Computed values

crystal & space group & theory & result \\
\hline
NaBiZr2O6 & R3 & r²SCAN & cell volume (hexagonal axes, 30 atoms) 409.9 Å³ \\
Hg$_5$STe$_4$ & Imm2 & PET-OMAD-S (machine-learned potential) & unit cell volume 650.7 Å³; number of formula units Z 2 \\
SnGe$_2$Si$_5$C$_4$ & Pm & PET-MAD-S 1.6 (machine-learned potential) & conventional cell volume 169.1 Å³; number of formula units Z 1 \\
TiSiC$_2$ & P6$_3$mc & SevenNet-l3i5 (machine-learned potential) & unit cell volume 96.02 Å³; number of formula units Z 2 \\